DFT results

Compound & Space group & System & Method & Result \\
\hline
CsPrS$_2$ & R-3m, #166 & Ho$_{Pr}$ center & r2SCAN+rVV10 with HSE06 band edges & emission width at 300 K (electron capture at charge +1) 0.44 eV \\
AgBrCl$_2$Pb & P2$_1$/m, #11 & - & r2SCAN+rVV10 & hole mass (along b) 2.0 m_e; hole mass (normal to the bc plane) 3.0 m_e; hole mass (along c) 7.1 m_e \\